Formula & Symmetry & Theory & Result \\
\hline
ScCuOS & P4/nmm, tetragonal & r²SCAN & volume of the conventional unit cell (Z = 2) 108.6 Å³; volume per atom 13.58 Å³ \\
CaF$_{2}$ & Fm-3m, cubic & PET-OMAD-S (machine-learned potential) & volume of the conventional unit cell 159.1 Å³; number of formula units Z 4; volume per atom 13.26 Å³ \\
Sc$_{2}$Se$_{2}$Te & R3m, rhombohedral & rev-vdW-DF2 & unit cell volume (hexagonal axes) 381.8 Å³; number of formula units Z 3 \\
NbMnAl2 & Imm2 & HISS & unit cell volume (Z = 2) 110.2 Å³ \\
Ag$_{3}$Pt$_{2}$ & I4/mmm, tetragonal & SevenNet-0 (machine-learned potential) & volume of the conventional unit cell 168.5 Å³; number of formula units Z 2; volume per atom 16.85 Å³ \\
MoOsB2 & Imm2 & GGA-PBEsol & unit-cell volume (8 atoms) 84.40 Å³ \\
CoReV$_{2}$ & P4/mmm, tetragonal & r²SCAN & cell volume V (Z = 2) 103.9 Å³ \\
Sn$_{7}$Co$_{3}$ & Im-3m, cubic & r²SCAN & cell volume V 770.4 Å³; number of formula units Z 4; volume per atom 19.26 Å³ \\